{"formula": "rhombohedral GeSiSb2", "sg": "R3m", "xc": "rev-vdW-DF2", "cell volume V (hexagonal axes) [Å³]": 390.4, "number of formula units Z": 3}
{"formula": "hexagonal Sc2ZnC", "sg": "P63/mmc", "xc": "r²SCAN", "volume of the conventional unit cell (8 atoms) [Å³]": 138.3}
{"formula": "cubic Sc2CoPd", "sg": "Fm-3m", "xc": "r²SCAN", "unit cell volume (16 atoms) [Å³]": 271.0, "volume per atom [Å³]": 16.94}
{"formula": "cubic CoFe", "sg": "Fd-3m", "xc": "MACE-MPA-0 (machine-learned potential)", "conventional cell volume (Z = 16) [Å³]": 369.7}
{"formula": "Sn3Ge3Se2STe3", "sg": "Cm", "xc": "r²SCAN", "unit cell volume [Å³]": 670.5, "number of atoms in the cell": 24}
{"formula": "tetragonal Sc5Pt4Sn", "sg": "P4/mmm", "xc": "MACE-MPA-0 (machine-learned potential)", "unit cell volume (Z = 1) [Å³]": 190.0}
{"formula": "NiCu2Al3", "sg": "Fmm2", "xc": "r²SCAN", "unit cell volume (24 atoms) [Å³]": 320.8, "volume per atom [Å³]": 13.37}
{"formula": "NaLa4Pd15", "sg": "R-3m", "xc": "r²SCAN", "volume of the unit cell (hexagonal axes) [Å³]": 1083, "number of atoms in the cell": 60, "volume per atom [Å³]": 18.05}